Q: What does r2SCAN + SOC give for hole-type charge carriers in lithium closo-decaborate (P6422, no. 181) (remark: The holes are so heavy that they may hop rather than move in bands, which the calculation assumes)?
A: The peak τ-scaled power factor σS²/τ at 600 K is 4.7 ×10¹⁰ W/(m K² s) and the peak τ-scaled power factor σS²/τ at 900 K is 5.3 ×10¹⁰ W/(m K² s).

Task: estimate the HSE06 result for Sr2PtAu (P4/mmm, no. 123).
Answer: ΘD (elastic) 173.6 K

Task: estimate the r2SCAN+rVV10 with HSE06 band edges result for a TiN (100) [Fm-3m]/Si (110) [Fd-3m] Schottky contact, lattice match 3 (remark: this method failed a lab check: a barrier's change between two metals on one substrate).
Answer: n-SBH 0.793 eV and p-SBH 0.323 eV
As measured, TiN on Si has a Schottky barrier for electrons of 0.49 eV (n-type) and a Schottky barrier for holes of 0.57 eV ((111) face, p-type, I-V).

Task: estimate the PBEsol result for ZnSnSbP (Cc).
Answer: bulk modulus B 58 GPa

Task: estimate the r2SCAN result for HfTaMo (I4mm, no. 107).
Answer: density of states at the Fermi level 1.23 per eV per atom

Q: What does r2SCAN+U give for Tl2U3MoO12 (C2/m, no. 12)?
A: The energy separation between the spin-up and spin-down valence band maxima is 1.15 eV and the E_CBM(opposite spin) − E_CBM is 0.19 eV.

Task: estimate the dielectric-dependent PBE0 result for a film of a-Nb2O5 on InAs (remark: a learned potential made the glass; this method failed its lab check).
Answer: calculated forbidden gap width of the dielectric 5.268 eV

Task: estimate the r2SCAN+rVV10 with HSE06 band edges result for a CuAl (11-2) [C2/m]/HoNiSb (110) [F-43m] Schottky contact (remark: this method failed a lab check: a barrier's change between two metals on one substrate; 4f levels left out).
Answer: n-SBH 0.108 eV and p-SBH 0.306 eV

Q: What does r2SCAN on a learned potential's paths give for Ba interstitial migration in BaHfSi3O9 (P-6c2, no. 188) (ion charge: 2, path: the easiest that leads in all three directions)?
A: The migration energy for three-dimensional diffusion is 3.60 eV.

Task: estimate the r2SCAN+rVV10 result for HfGeS3 (Pnma, no. 62) (T = 300 K).
Answer: lattice thermal conductivity (kL) 3.8 W m⁻¹ K⁻¹, kL (no isotope scattering) 3.9 W m⁻¹ K⁻¹, lattice thermal conductivity at a grain size of 100 nm 2.8 W m⁻¹ K⁻¹, lattice component of thermal diffusivity 2.3 mm²/s, volumetric heat capacity at constant volume 1.64 MJ/(m³ K) and anharmonic linewidth/frequency (heat-capacity-weighted, %) 2.5

Q: What does r2SCAN give for rubidium carbonate (P21/c, no. 14)?
A: The rms vibrational amplitude of rubidium along a single axis at T = 0 K is 0.053 Å, the rms vibrational amplitude of carbon along a single axis at T = 0 K is 0.059 Å and the rms vibrational amplitude of oxygen along a single axis at T = 0 K is 0.076 Å.

Task: estimate the r2SCAN + SOC result for electrons as charge carriers in BaSn2O3 (Imma, no. 74) (remark: The undoped crystal's own electrons and holes change the coefficient by 10 μV/K or more up to 10¹⁸ per cm³ at 900 K, and the second set's often at heavier doping and lower temperature too. Those values hang on the gap, and on giving electrons and holes the same relaxation time. r2SCAN usually makes a gap too narrow. HSE06 gives these bands a gap of 1.28 eV).
Answer: peak τ-scaled power factor σS²/τ at room temperature 7.6 ×10¹⁰ W/(m K² s), peak τ-scaled power factor σS²/τ at 600 K 19 ×10¹⁰ W/(m K² s) and peak τ-scaled power factor σS²/τ at 900 K 32 ×10¹⁰ W/(m K² s)

Q: What does PBEsol give for AlB3P2As2 (P3m1, no. 156) ((0001)-plane biaxial strain: +1%)?
A: The near-Fermi-level density of states (DOS, window half-width ≈ 0.2 eV) is 0.173 states/eV per atom, the elastic strain energy is 1.577 meV per atom and the ⟨σ∥⟩ (tension positive) is 2.193 GPa.

Q: What does r2SCAN+U+rVV10 give for CsWH2Cl8 (P-1, no. 2)?
A: The effective mass of electrons is 5.90 m_e.

Q: What does r2SCAN+rVV10 with HSE06 band edges give for N on Te's site in GaAlTe3 (Cc) (site 4a at 0.36 0.42 0.62, in the growth that favours it most)?
A: The formation energy E_f of the defect with charge 0 for a Fermi level at the top of the valence band is 2.84 eV and the formation energy E_f of the defect with charge -1 for a Fermi level at the top of the valence band is 2.88 eV.

Task: estimate the r2SCAN result for Mg17Zn11Al (Cm, no. 8).
Answer: worst-axis ρ0λ 18.8 ×10⁻¹⁶ Ω m²